First-principles data

A neutral carbon vacancy (V_C) in cubic Tm3PbC (space group Pm-3m) (C-rich conditions) was studied in r²SCAN, where its defect formation energy equals 2.62 eV.
Within r²SCAN+SOC, a neutral Ge vacancy in NaInGe (space group F-43m) (24-atom cell, from the pure elements) is found to have a defect formation energy of 0.79 eV.
A neutral hafnium vacancy (V_Hf) (site 3 of 3) in orthorhombic Hf5In3 (space group Cmmm) (supercell of 32 atoms, under hafnium-rich conditions) was studied in GGA-PBEsol, where its defect formation energy equals 1.90 eV.
A neutral K interstitial in KH (space group Fm-3m) (32-atom cell, H-rich) was studied in GGA-PBEsol, where its defect formation energy equals 3.16 eV.
Within WC, a neutral arsenic vacancy (V_As) (8-fold site) in tetragonal Sr2Ag4SbAs3 (space group P-4m2) (30 atoms per supercell, pure elements as reference) (remark: doubtful: it includes the strain energy of another functional's geometry) is found to have a defect formation energy of 0.60 eV.
A neutral silver vacancy (V_Ag) in orthorhombic BaAg (space group Pnma) (Ag-rich conditions) was studied in r²SCAN, where its defect formation energy equals 0.74 eV.
A neutral germanium vacancy (Vac_Ge) in tetragonal V7Ge (space group I4/mmm) (supercell of 32 atoms, under germanium-rich conditions) was studied in GGA-PBEsol, where its defect formation energy equals 4.00 eV.
A neutral gold-on-tantalum antisite defect (Au_Ta) in tetragonal TaAu2Cu (space group P4/mmm) (32 atoms per supercell, pure elements as reference) was studied in GGA-PBEsol, where its defect formation energy equals 0.84 eV.